With r2SCAN, we obtain for BaFePu2N4 (Cmcm) a dNN(Fe–N) of 1.94 Å, a dNN(Pu–N) of 2.32 Å and a dNN(Ba–N) of 2.83 Å.

With r2SCAN+rVV10, we obtain for Tl5GeTe4Br2 (Amm2) a dNN(Ge–Te) of 2.54 Å, a dNN(Tl–Br) of 2.99 Å and a dNN(Tl–Te) of 3.03 Å.

Calculations on C28H30N4O4 (P-1) with r2SCAN+rVV10 yield a dNN(H–O) of 0.99 Å, a dNN(C–H) of 1.08 Å, a dNN(C–N) of 1.30 Å, a dNN(C–O) of 1.36 Å and a distance between nearest carbon atoms of 1.37 Å.

With r2SCAN, we obtain for Li3Pd2Sn (Fddd) a dNN(Li–Pd) of 2.74 Å and a dNN(Pd–Sn) of 2.74 Å.

Calculations on AuIrS2 (P2/c) with r2SCAN yield a dNN(Au–S) of 2.34 Å and a dNN(Ir–S) of 2.34 Å.

Calculations on La3Ga3Ge2 (Cmcm) with r2SCAN yield a distance between nearest gallium atoms of 2.40 Å, a dNN(Ga–Ge) of 2.52 Å, a dNN(La–Ga) of 3.04 Å and a dNN(La–Ge) of 3.18 Å.

Calculations on NpPuO6Br2 (C2/m) with r2SCAN+U yield a dNN(Pu–O) of 1.72 Å, a dNN(Np–O) of 1.87 Å and a distance between nearest bromine atoms of 2.85 Å.

Calculations on NiCm2SnO6 (P21/c) with r2SCAN+U yield a dNN(Sn–O) of 2.06 Å, a dNN(Ni–O) of 2.09 Å and a dNN(Cm–O) of 2.32 Å.

With r2SCAN+rVV10, we obtain for Na2Ti(OH)6 (R-3) a dNN(O–H) of 0.97 Å, a dNN(Ti–O) of 1.97 Å and a dNN(Na–O) of 2.35 Å.

With r2SCAN, we obtain for KCeP2S6 (P21/c) a dNN(P–S) of 2.00 Å, a dNN(Ce–S) of 2.99 Å and a dNN(K–S) of 3.24 Å.

Calculations on Sr3Zn (Pnma) with r2SCAN yield a dNN(Sr–Zn) of 3.25 Å.

With r2SCAN, we obtain for Sr2Np2N5 (Ima2) a dNN(Np–N) of 2.02 Å and a dNN(Sr–N) of 2.56 Å.

Calculations on RbMgRhF6 (Imma) with r2SCAN yield a dNN(Mg–F) of 1.92 Å, a dNN(Rh–F) of 1.97 Å and a dNN(Rb–F) of 2.95 Å.

With r2SCAN, we obtain for KBiW2O8 (C2/c) a dNN(W–O) of 1.78 Å, a dNN(Bi–O) of 2.32 Å and a dNN(K–O) of 2.86 Å.

Calculations on Ba2CoSi2O7 (P-421m) with r2SCAN+U yield a dNN(Si–O) of 1.60 Å, a dNN(Co–O) of 1.99 Å and a dNN(Ba–O) of 2.66 Å.

Calculations on C10H10Fe2O6Se2Sn (P-1) with r2SCAN+rVV10 yield a dNN(H–C) of 1.09 Å, a dNN(C–O) of 1.15 Å, a dNN(Fe–C) of 1.76 Å, a dNN(C–Se) of 1.96 Å and a dNN(Sn–C) of 2.14 Å.

Calculations on MgTa2O6 (P42/mnm) with r2SCAN yield a dNN(Ta–O) of 1.97 Å and a dNN(Mg–O) of 2.08 Å.

Calculations on Ti2Ta3Rh (C2/m) with r2SCAN yield a dNN(Ti–Rh) of 2.68 Å, a dNN(Ta–Rh) of 2.76 Å and a distance between nearest tantalum atoms of 2.77 Å.

With r2SCAN, we obtain for RbBC4N4 (I41/a) a dNN(C–N) of 1.15 Å, a dNN(B–C) of 1.59 Å and a dNN(Rb–N) of 3.06 Å.

With r2SCAN+rVV10, we obtain for BN2S2OF7 (P21/m) a dNN(B–F) of 1.38 Å, a dNN(S–O) of 1.40 Å, a dNN(N–S) of 1.41 Å and a dNN(S–F) of 1.52 Å.

With r2SCAN+rVV10, we obtain for ZrSeS (Pmn21) a dNN(Zr–S) of 2.55 Å and a dNN(Zr–Se) of 2.69 Å.

With r2SCAN, we obtain for SrAgZnSi2 (I-4m2) a distance between nearest silicon atoms of 2.37 Å, a dNN(Ag–Si) of 2.60 Å, a dNN(Zn–Si) of 2.60 Å and a dNN(Sr–Si) of 3.27 Å.

Calculations on YMgPd2 (Fm-3m) with r2SCAN yield a dNN(Mg–Pd) of 2.91 Å and a dNN(Y–Pd) of 2.91 Å.

Calculations on RbLuMgSe3 (Cmcm) with r2SCAN+rVV10 yield a dNN(Mg–Se) of 2.51 Å, a dNN(Lu–Se) of 2.84 Å and a dNN(Rb–Se) of 3.44 Å.

Calculations on RbKMnBr4 (P21/m) with r2SCAN+U+rVV10 yield a dNN(Mn–Br) of 2.49 Å, a dNN(K–Br) of 3.30 Å and a dNN(Rb–Br) of 3.38 Å.

With r2SCAN, we obtain for Sc4PdAg2Ga (R-3m) a dNN(Sc–Pd) of 2.87 Å, a dNN(Sc–Ag) of 2.89 Å and a dNN(Sc–Ga) of 2.93 Å.

With r2SCAN+rVV10, we obtain for TlAuCl3 (C2/m) a dNN(Au–Cl) of 2.28 Å and a dNN(Tl–Cl) of 3.18 Å.

Calculations on Y2Mo2O7 (I41/a) with r2SCAN+U yield a dNN(Mo–O) of 2.00 Å and a dNN(Y–O) of 2.23 Å.

Calculations on FrPaB2O6 (Pmn21) with r2SCAN yield a dNN(B–O) of 1.36 Å, a dNN(Pa–O) of 2.11 Å and a dNN(Fr–O) of 3.28 Å.

With r2SCAN, we obtain for PuCoSb (F-43m) a dNN(Co–Sb) of 2.77 Å and a dNN(Pu–Co) of 2.77 Å.

Calculations on Ag6MgF8 (R-3) with r2SCAN yield a dNN(Mg–F) of 1.98 Å and a dNN(Ag–F) of 2.37 Å.

With r2SCAN+U, we obtain for Ba3Fe3O8 (Amm2) a dNN(Fe–O) of 1.84 Å and a dNN(Ba–O) of 2.73 Å.